1. BrI (P6_3/mmc): rev-vdW-DF2 conventional cell volume (4 atoms) 190.7 Å³